aktashite (Cu6Hg3As4S12), substitutional lithium impurity at the mercury site (Li_Hg), under the most favorable growth conditions for the defect by r²SCAN with HSE06 band edges => defect formation energy ΔHD,q (q = 0, EF = EV) 0.14 eV, defect formation energy ΔHD,q (q = -1, EF = EV) 0.18 eV
Ga1 In1 O4 Zn1 (R3m, no. 160), substitutional cerium impurity at the gallium site (Ce_Ga), under the most favorable growth conditions for the defect by r²SCAN with HSE06 band edges (remark: further charges may be stable) => defect formation energy ΔHD,q (q = +1, EF = EV) -0.76 eV
tetragonal SrSnO3 (I4/mcm), Li on Sr's site, in the growth that favours it most by r²SCAN with HSE06 band edges => defect formation energy ΔHD,q (q = +1, EF = EV) 2.33 eV, defect formation energy ΔHD,q (q = 0, EF = EV) 2.45 eV, defect formation energy ΔHD,q (q = -1, EF = EV) 3.44 eV
Cd2 Hg1 S1 Se2 (Cmc21, no. 36), substitutional nickel impurity at the cadmium site (Ni_Cd), under the most favorable growth conditions for the defect by r²SCAN+rVV10 with HSE06 band edges => defect formation energy ΔHD,q (q = +2, EF = EV) 0.98 eV, defect formation energy ΔHD,q (q = +1, EF = EV) 0.43 eV, defect formation energy ΔHD,q (q = 0, EF = EV) 0.69 eV, defect formation energy ΔHD,q (q = -1, EF = EV) 2.15 eV
P2 S6 Sr2 (P21/c, no. 14), substitutional bromine impurity at the sulfur site (Br_S), Wyckoff site 4e at 0.36, 0.5, 0.26, growth conditions giving the lowest defect formation energy by r²SCAN with HSE06 band edges => defect formation energy ΔHD,q (q = +1, EF = EV) -0.59 eV, defect formation energy ΔHD,q (q = 0, EF = EV) 1.54 eV, defect formation energy ΔHD,q (q = -1, EF = EV) 3.76 eV
B2 K2 O6 Zr1 (R-3m, no. 166), substitutional aluminum impurity at the zirconium site (Al_Zr), under the most favorable growth conditions for the defect by r²SCAN with HSE06 band edges (remark: further charges may be stable) => defect formation energy ΔHD,q (q = 0, EF = EV) 1.69 eV, defect formation energy ΔHD,q (q = -1, EF = EV) 3.16 eV
M-HoTaO4, tantalum interstitial (Ta_i), under the most favorable growth conditions for the defect by r²SCAN with HSE06 band edges => defect formation energy ΔHD,q (q = +5, EF = EV) -12.65 eV, defect formation energy ΔHD,q (q = +4, EF = EV) -9.44 eV, defect formation energy ΔHD,q (q = +3, EF = EV) -6.52 eV, defect formation energy ΔHD,q (q = +2, EF = EV) -2.92 eV, defect formation energy ΔHD,q (q = 0, EF = EV) 5.04 eV
Se1 Te2 Zn3 (Cc, no. 9), tellurium interstitial (Te_i), under the most favorable growth conditions for the defect by r²SCAN+rVV10 with HSE06 band edges (remark: further charges may be stable) => defect formation energy ΔHD,q (q = +2, EF = EV) 2.19 eV, defect formation energy ΔHD,q (q = 0, EF = EV) 2.86 eV, defect formation energy ΔHD,q (q = -1, EF = EV) 5.05 eV
ordered CdTe0.25Se0.75 (Pmm2, no. 25), substitutional lithium impurity at the cadmium site (Li_Cd), 1b lattice site, (x, y, z) = (0, 0.5, 0.04), growth limit where this defect forms most easily by r²SCAN+rVV10 with HSE06 band edges => defect formation energy ΔHD,q (q = 0, EF = EV) 1.02 eV, defect formation energy ΔHD,q (q = -1, EF = EV) 1.07 eV
Na2CuH3 (Cmce), Ca on Na's site, site 8f at 0 0.15 0.57, in equilibrium with the phases into which the crystal would decompose by r²SCAN with HSE06 band edges => defect formation energy ΔHD,q (q = +1, EF = EV) -1.17 eV, defect formation energy ΔHD,q (q = -1, EF = EV) 4.60 eV
C12H16CaK2N12O16 (C2/m, no. 12), oxygen-on-nitrogen antisite (O_N), Wyckoff position 4g (0, 0.15, 0), in equilibrium with the host's decomposition products by r²SCAN+rVV10 with HSE06 band edges => defect formation energy ΔHD,q (q = 0, EF = EV) 2.98 eV, defect formation energy ΔHD,q (q = -1, EF = EV) 6.86 eV, defect formation energy ΔHD,q (q = -2, EF = EV) 12.83 eV
Cu2 In2 S1 Te3 (C2, no. 5), substitutional chromium impurity at the copper site (Cr_Cu), under the most favorable growth conditions for the defect by r²SCAN+rVV10 with HSE06 band edges => defect formation energy ΔHD,q (q = +1, EF = EV) 1.10 eV, defect formation energy ΔHD,q (q = 0, EF = EV) 1.60 eV, defect formation energy ΔHD,q (q = -2, EF = EV) 4.31 eV
M'-LuTaO4, substitutional manganese impurity at the tantalum site (Mn_Ta), under the most favorable growth conditions for the defect by r²SCAN with HSE06 band edges (remark: further charges may be stable) => defect formation energy ΔHD,q (q = 0, EF = EV) 1.66 eV, defect formation energy ΔHD,q (q = -1, EF = EV) 3.50 eV, defect formation energy ΔHD,q (q = -2, EF = EV) 7.00 eV, defect formation energy ΔHD,q (q = -3, EF = EV) 11.21 eV
Zn4Te3Se (P-43m), interstitial Te, in the growth that favours it most by r²SCAN+rVV10 with HSE06 band edges => defect formation energy ΔHD,q (q = +3, EF = EV) 3.03 eV, defect formation energy ΔHD,q (q = +2, EF = EV) 2.19 eV, defect formation energy ΔHD,q (q = +1, EF = EV) 2.12 eV, defect formation energy ΔHD,q (q = -1, EF = EV) 4.95 eV
Mg3 Mo1 N4 (Pmn21, no. 31), substitutional oxygen impurity at the nitrogen site (O_N), 4b (0.23, 0.68, 0.6), μi set by the competing phases the host would decompose into by r²SCAN with HSE06 band edges (remark: further charges may be stable) => defect formation energy ΔHD,q (q = 0, EF = EV) 2.19 eV
Ca2 O3 Zn1 (Cmc21, no. 36), substitutional nitrogen impurity at the oxygen site (N_O), Wyck. 4a, frac. coords. 0 0.37 0.05, most defect-favoring growth limit by r²SCAN with HSE06 band edges => defect formation energy ΔHD,q (q = +3, EF = EV) -0.35 eV, defect formation energy ΔHD,q (q = +2, EF = EV) 0.08 eV, defect formation energy ΔHD,q (q = +1, EF = EV) 1.67 eV, defect formation energy ΔHD,q (q = 0, EF = EV) 2.90 eV, defect formation energy ΔHD,q (q = -1, EF = EV) 5.09 eV
As1 Fe1 S1 (P21/c, no. 14), substitutional fluorine impurity at the sulfur site (F_S), under the most favorable growth conditions for the defect by r²SCAN with HSE06 band edges => defect formation energy ΔHD,q (q = +1, EF = EV) 1.73 eV, defect formation energy ΔHD,q (q = 0, EF = EV) 2.20 eV, defect formation energy ΔHD,q (q = -1, EF = EV) 3.48 eV, defect formation energy ΔHD,q (q = -2, EF = EV) 4.92 eV, defect formation energy ΔHD,q (q = -3, EF = EV) 6.59 eV
ordered Hg0.25Cd0.75Se (P-43m, no. 215), mercury-on-cadmium antisite (Hg_Cd), under the most favorable growth conditions for the defect by r²SCAN+rVV10 with HSE06 band edges => defect formation energy ΔHD,q (q = +2, EF = EV) 0.50 eV, defect formation energy ΔHD,q (q = 0, EF = EV) 0.06 eV
Bi2 S2 Te1 (R3m, no. 160), substitutional europium impurity at the bismuth site (Eu_Bi), Wyck. 3a, frac. coords. 0 0 0.21, most defect-favoring growth limit by r²SCAN+rVV10 with HSE06 band edges => defect formation energy ΔHD,q (q = +1, EF = EV) 0.74 eV, defect formation energy ΔHD,q (q = 0, EF = EV) 0.40 eV, defect formation energy ΔHD,q (q = -1, EF = EV) 1.04 eV, defect formation energy ΔHD,q (q = -2, EF = EV) 2.59 eV
pectolite (NaCa2Si3O8(OH)), substitutional nitrogen impurity at the oxygen site (N_O), 2i site at (0.23, 0.59, 0.6), under the growth conditions most favorable for the defect by r²SCAN with HSE06 band edges => defect formation energy ΔHD,q (q = +1, EF = EV) 3.30 eV, defect formation energy ΔHD,q (q = 0, EF = EV) 3.64 eV, defect formation energy ΔHD,q (q = -1, EF = EV) 6.48 eV
alpha-Bi2Ti4O11, titanium interstitial (Ti_i), under the most favorable growth conditions for the defect by r²SCAN with HSE06 band edges (remark: further charges may be stable) => defect formation energy ΔHD,q (q = +4, EF = EV) -7.27 eV, defect formation energy ΔHD,q (q = +2, EF = EV) -0.41 eV, defect formation energy ΔHD,q (q = +1, EF = EV) 2.44 eV, defect formation energy ΔHD,q (q = 0, EF = EV) 5.36 eV
Se3 Y2 (Fddd, no. 70), substitutional fluorine impurity at the selenium site (F_Se), 32h site at (0.12, 0.37, 0.21), under the most favorable growth conditions for the defect by r²SCAN+rVV10 with HSE06 band edges => defect formation energy ΔHD,q (q = +1, EF = EV) -0.52 eV, defect formation energy ΔHD,q (q = 0, EF = EV) 1.53 eV
As1 In1 S3 (Cmc21, no. 36), vacancy on the arsenic sublattice (V_As), under the most favorable growth conditions for the defect by r²SCAN+rVV10 with HSE06 band edges (remark: further charges may be stable) => defect formation energy ΔHD,q (q = +1, EF = EV) 0.65 eV, defect formation energy ΔHD,q (q = -1, EF = EV) 1.70 eV, defect formation energy ΔHD,q (q = -3, EF = EV) 2.66 eV
HgRh2Se4 (Fd-3m), La on Hg's site, in the growth that favours it most by r²SCAN with HSE06 band edges (remark: further charges may be stable) => defect formation energy ΔHD,q (q = +1, EF = EV) 1.37 eV, defect formation energy ΔHD,q (q = 0, EF = EV) 2.31 eV
Ag5 S6 Sr2 Y1 (C2/m, no. 12), substitutional nitrogen impurity at the sulfur site (N_S), 4i site at (0.13, 0, 0.45), under the growth conditions most favorable for the defect by r²SCAN with HSE06 band edges (remark: further charges may be stable) => defect formation energy ΔHD,q (q = +1, EF = EV) 4.38 eV, defect formation energy ΔHD,q (q = 0, EF = EV) 4.56 eV, defect formation energy ΔHD,q (q = -1, EF = EV) 4.83 eV
C11H16Cl3N5Pd (P-1, no. 2), substitutional oxygen impurity at the chlorine site (O_Cl), Wyckoff position 2i (0.05, 0.89, 0.79), chemical potentials set by the decomposition products by r²SCAN+rVV10 with HSE06 band edges => defect formation energy ΔHD,q (q = -1, EF = EV) 2.44 eV
Cu3 N1 (Pm-3m, no. 221), substitutional chromium impurity at the copper site (Cr_Cu), μi fixed by the host's decomposition phases by r²SCAN with HSE06 band edges => defect formation energy ΔHD,q (q = 0, EF = EV) 1.98 eV, defect formation energy ΔHD,q (q = -1, EF = EV) 3.73 eV
Ca7NbSi4O17F (Pc), O vacancy, site 2a at 0.64 0.27 0.18, in the growth that favours it most by r²SCAN with HSE06 band edges (remark: further charges may be stable) => defect formation energy ΔHD,q (q = +2, EF = EV) -5.25 eV, defect formation energy ΔHD,q (q = +1, EF = EV) -1.91 eV, defect formation energy ΔHD,q (q = 0, EF = EV) 2.42 eV
Ca2 Se4 Si1 (Pnma, no. 62), vacancy on the calcium sublattice (V_Ca), 4c site at fractional coordinates (0.23, 0.25, 0.48), growth optimized for forming this defect by r²SCAN+rVV10 with HSE06 band edges => defect formation energy ΔHD,q (q = +2, EF = EV) 1.17 eV, defect formation energy ΔHD,q (q = 0, EF = EV) 2.35 eV, defect formation energy ΔHD,q (q = -1, EF = EV) 2.73 eV, defect formation energy ΔHD,q (q = -2, EF = EV) 4.22 eV
Ba1 O12 Sn4 Zn3 (Im-3, no. 204), substitutional fluorine impurity at the oxygen site (F_O), under the most favorable growth conditions for the defect by r²SCAN with HSE06 band edges => defect formation energy ΔHD,q (q = +1, EF = EV) -2.04 eV, defect formation energy ΔHD,q (q = 0, EF = EV) 0.91 eV
Li2PdO2 (Immm), Pd vacancy, in the growth that favours it most by r²SCAN with HSE06 band edges (remark: further charges may be stable) => defect formation energy ΔHD,q (q = +1, EF = EV) 3.10 eV, defect formation energy ΔHD,q (q = 0, EF = EV) 2.17 eV, defect formation energy ΔHD,q (q = -1, EF = EV) 3.09 eV, defect formation energy ΔHD,q (q = -2, EF = EV) 5.01 eV
Fe1 Si2 (Cmce, no. 64), vacancy on the silicon sublattice (V_Si), Wyckoff position 16g (0.13, 0.23, 0.45), chemical potential limit giving the lowest defect formation energy by r²SCAN with HSE06 band edges (remark: further charges may be stable) => defect formation energy ΔHD,q (q = 0, EF = EV) 2.81 eV, defect formation energy ΔHD,q (q = -1, EF = EV) 3.07 eV, defect formation energy ΔHD,q (q = -2, EF = EV) 3.76 eV, defect formation energy ΔHD,q (q = -3, EF = EV) 4.67 eV, defect formation energy ΔHD,q (q = -4, EF = EV) 5.60 eV